Calculated properties

monoclinic ZrGe2S5Te (No. 8) was studied in r2SCAN+rVV10, where its cell volume (18 atoms) equals 422.6 Å³ and its volume per atom equals 23.48 Å³. Within PET-MAD-S 1.6 (machine-learned potential), orthorhombic LaLuSe2F2 (No. 38) is found to have a volume of the conventional unit cell of 284.4 Å³ and a number of formula units Z of 2. Within r2SCAN, hexagonal Rh6In2Sn3B2 (No. 189) is found to have a unit cell volume of 211.0 Å³, a number of formula units Z of 1 and a volume per atom of 16.23 Å³. Within LDA, PdAg3 (I4/mmm) is found to have a unit cell volume of 124.1 Å³, a number of atoms in the cell of 8 and a volume per atom of 15.51 Å³. Within r2SCAN, cubic Ti2CrPt (No. 225) is found to have a volume of the conventional unit cell (16 atoms) of 231.7 Å³ and a volume per atom of 14.48 Å³. Within r2SCAN, monoclinic KTlPdCl3Br (No. 6) is found to have a unit-cell volume of 217.9 Å³ and a number of formula units Z of 1. rhombohedral Ca4Zn2Al (No. 166) was studied in r2SCAN, where its unit cell volume (hexagonal axes, 21 atoms) equals 585.8 Å³. LiBeP (P63mc) was studied in r2SCAN+rVV10, where its conventional cell volume equals 71.64 Å³ and its number of atoms in the cell equals 6. Within PET-OMat-S (machine-learned potential), rhombohedral RbAgBr2 (No. 166) is found to have a unit-cell volume (hexagonal axes) of 388.5 Å³ and a number of formula units Z of 3. Within PBEsol, Zr4PdNi (I422) is found to have a unit cell volume of 223.7 Å³ and a number of formula units Z of 2. Within r2SCAN, Pd4Cu3Al9 (P-3m1) is found to have a volume of the unit cell of 236.6 Å³ and a number of atoms in the cell of 16. NaLiScSbS4 (P2/m) was studied in HSE06, where its cell volume (Z = 1) equals 161.7 Å³. Within r2SCAN+rVV10, tetragonal Tl2AcInTe4 (No. 121) is found to have a unit cell volume (16 atoms) of 533.6 Å³. triclinic PtTe2Cl6 (No. 2) was studied in r2SCAN+rVV10, where its cell volume equals 252.5 Å³, its number of formula units Z equals 1 and its volume per atom equals 28.05 Å³. tetragonal ordered Ta0.5Nb0.5Te4 (No. 89) was studied in r2SCAN, where its volume of the conventional unit cell equals 302.7 Å³ and its number of atoms in the cell equals 10. triclinic K2(NO2)(NO3) (No. 1) was studied in r2SCAN, where its cell volume (Z = 1) equals 149.7 Å³ and its volume per atom equals 16.63 Å³.